Simulation summary

trigonal cesium nitrite [#152], native O interstitial, chemical potential limit: equilibrium with host decomposition phases by r2SCAN with HSE06 band edges -> formation energy with Fermi level at valence band top (charge 0) 2.40 eV, formation energy with Fermi level at valence band top (charge -2) 8.53 eV
α-germanium selenide, Br incorporated on the Se sublattice, growth conditions most conducive to defect formation by r2SCAN+rVV10 with HSE06 band edges -> formation energy with Fermi level at valence band top (charge +1) 0.37 eV, formation energy with Fermi level at valence band top (charge -1) 2.81 eV
rutile TiO2 [P42/mnm], interstitial Al, in the growth that favours it most by r2SCAN with HSE06 band edges (remark: further charges may be stable) -> formation energy with Fermi level at valence band top (charge +3) -7.94 eV, formation energy with Fermi level at valence band top (charge +2) -4.73 eV
monoclinic aluminum selenide [#9], Mn incorporated on the Al sublattice, 4a site, fractional coordinates 0, 0.07, 0, growth limit where the defect forms most readily by r2SCAN with HSE06 band edges -> formation energy with Fermi level at valence band top (charge -2) 4.96 eV
Dy2O3 [Ia-3], S on O's site, in the growth that favours it most by r2SCAN with HSE06 band edges (remark: further charges may be stable) -> formation energy with Fermi level at valence band top (charge +4) -2.89 eV, formation energy with Fermi level at valence band top (charge +3) -1.32 eV, formation energy with Fermi level at valence band top (charge +2) -1.05 eV, formation energy with Fermi level at valence band top (charge 0) 2.25 eV, formation energy with Fermi level at valence band top (charge -1) 7.40 eV
La3Ga5SnO14 [P321], Cr on Sn's site, in the growth that favours it most by r2SCAN with HSE06 band edges (remark: By its imaginary polar vibration the perfect crystal would distort at 0 K, and these numbers are for the undistorted form) -> formation energy with Fermi level at valence band top (charge +2) -2.80 eV, formation energy with Fermi level at valence band top (charge +1) -1.47 eV, formation energy with Fermi level at valence band top (charge 0) 0.30 eV, formation energy with Fermi level at valence band top (charge -1) 2.95 eV
orthorhombic MgB$_{12}$C$_{2}$, interstitial H atom, growth conditions most conducive to defect formation by r2SCAN with HSE06 band edges (remark: further charges may be stable) -> formation energy with Fermi level at valence band top (charge -1) 6.60 eV
Cs2TeI6 [Fm-3m], Cs vacancy, in equilibrium with the phases into which the crystal would decompose by r2SCAN+rVV10 with HSE06 band edges (remark: further charges may be stable) -> formation energy with Fermi level at valence band top (charge 0) 1.60 eV, formation energy with Fermi level at valence band top (charge -1) 2.04 eV
triclinic calcium magnesium pyrophosphate [#2], Cl incorporated on the O sublattice, Wyckoff 2i, x = 0.37, y = 0.1, z = 0.66, growth conditions giving the defect its lowest formation energy by r2SCAN with HSE06 band edges -> formation energy with Fermi level at valence band top (charge +1) -1.81 eV, formation energy with Fermi level at valence band top (charge 0) 3.35 eV, formation energy with Fermi level at valence band top (charge -1) 7.18 eV
monoclinic In$_{2}$Te$_{2}$Se [#9], Te-on-Se antisite, growth conditions most conducive to defect formation by r2SCAN+rVV10 with HSE06 band edges -> formation energy with Fermi level at valence band top (charge +2) 0.96 eV, formation energy with Fermi level at valence band top (charge +1) 0.08 eV, formation energy with Fermi level at valence band top (charge 0) -0.01 eV
monoclinic LaY$_{7}$O$_{12}$ [#15], Mg incorporated on the Y sublattice, Wyckoff position 4b at (0, 0.5, 0), most favourable chemical potential limit for the defect by r2SCAN with HSE06 band edges -> formation energy with Fermi level at valence band top (charge +1) 1.84 eV, formation energy with Fermi level at valence band top (charge 0) 2.35 eV, formation energy with Fermi level at valence band top (charge -1) 3.50 eV
cubic RhPSe [#198], O incorporated on the Se sublattice, growth conditions most conducive to defect formation by r2SCAN with HSE06 band edges -> formation energy with Fermi level at valence band top (charge 0) 1.61 eV